First-principles data

trigonal Ge1 Mg1 O6 Te1 [No. 163], Ge–Te exchange defect, charge: 0; DFT (r2SCAN); ΔE for site exchange of a nearby atom pair 1.37 eV
monoclinic O4 Ti1 V1 [No. 12], Ti–V exchange defect, charge: 0; r2SCAN+U; ΔE for site exchange of a nearby atom pair 0.09 eV
cubic Fe4 Sc1 Ti1 [No. 216], Sc–Ti exchange defect, charge: 0; DFT (r2SCAN); ΔE for site exchange of a nearby atom pair 0.08 eV
tetragonal Ca1 Ni4 Sn2 [No. 140], Ni–Sn exchange defect, charge: 0; DFT (r2SCAN); ΔE for site exchange of a nearby atom pair 1.71 eV
chalcopyrite AgInS2 [No. 122], Ag–In exchange defect, charge: 0; DFT (r2SCAN); ΔE for site exchange of a nearby atom pair 1.24 eV
orthorhombic In1 Nb1 O8 Te2 [No. 29], In–Te exchange defect, charge: 0; DFT (r2SCAN); ΔE for site exchange of a nearby atom pair 1.87 eV
monoclinic Ba1 N2 [No. 15], Ba–N exchange defect, charge: 0; DFT (r2SCAN); ΔE for site exchange of a nearby atom pair 6.88 eV